Simulation summary

Formula; Symmetry; Theory; Result
Ti4CN3; #166; vdW-DF3-opt2; "volume of the conventional unit cell (hexagonal axes) 230.1 Å³; number of atoms in the cell 24"
PtNa2I6; #148; rVV10; "volume of the conventional unit cell (hexagonal axes) 945.0 Å³; number of atoms in the cell 27"
tetragonal rutile vanadium dioxide; -; WC; "volume of the conventional unit cell 57.65 Å³; number of formula units Z 2; volume per atom 9.609 Å³"
Ti2Te; #194; r²SCAN; "volume of the conventional unit cell 121.1 Å³; number of atoms in the cell 6; volume per atom 20.18 Å³"
HfZr5AlSb2; Amm2; GGA-PBEsol; "volume of the conventional unit cell (Z = 2) 386.0 Å³; volume per atom 21.44 Å³"
La5Ge3; #193; HSE06+D3; volume of the conventional unit cell (16 atoms) 461.3 Å³
LaI2Cl; #63; r2SCAN+rVV10; volume of the conventional unit cell (80 atoms) 3438 Å³
IrV3Ti2; #166; r2SCAN+SOC; "volume of the conventional unit cell (hexagonal axes, 18 atoms) 267.1 Å³; volume per atom 14.84 Å³"
Ni2ZrSi2; #69; GGA-PBEsol; volume of the conventional unit cell (Z = 4) 268.2 Å³
TlF3; Pnma; r²SCAN; volume of the conventional unit cell (16 atoms) 200.3 Å³
CaCu2O3; Cmmm; r2SCAN+U; "volume of the conventional unit cell 142.6 Å³; number of formula units Z 2"
PbHf3; #194; r²SCAN; "volume of the conventional unit cell 175.8 Å³; number of formula units Z 2"
Au4Ti5N4; R-3m; r²SCAN; "volume of the conventional unit cell (hexagonal axes) 980.5 Å³; number of formula units Z 6"
SnNi6Mg; #187; r²SCAN; volume of the conventional unit cell (Z = 1) 97.92 Å³
ordered Mg0.25Zn0.75Se; #166; r²SCAN; "volume of the conventional unit cell (hexagonal axes) 461.2 Å³; number of atoms in the cell 24; volume per atom 19.22 Å³"
Al2CuRh; #123; optPBE-vdW; "volume of the conventional unit cell (4 atoms) 54.33 Å³; volume per atom 13.58 Å³"